formula & symmetry & system & functional & result \\
\hline
rhombohedral PbNa3K3I8 & R-3m & - & r2SCAN+rVV10 & principal component of the electric field gradient at the potassium site -0.58 ×10²¹ V/m²; electric field gradient asymmetry η at the potassium nucleus 0.36; K quadrupolar coupling constant C_Q (absolute value) 0.841 MHz; highest NQR transition frequency for K 0.429 MHz; principal component of the electric field gradient at the sodium site 0.053 ×10²¹ V/m²; electric field gradient asymmetry η at the sodium nucleus 0.53 \\
spinel cadmium aluminum oxide & Fd-3m & - & HSE06 & theoretical band-gap energy 4.52 eV \\
wurtzite-stannite HgCu2SiSe4 & - & vacant Se site (Vac_Se), site 4b, x/a = 0.23, y/b = 0.16, z/c = 0.36 & r2SCAN with HSE06 band edges & (+2/0) defect level above the top of the valence band 0.03 eV; (+2/0) defect level below the bottom of the conduction band 1.01 eV \\
rhombohedral GeBi2Se4 & R3m & sheet, 1 layer thick & GW (G0W0 from r2SCAN) & theoretical band-gap energy 0.59 eV \\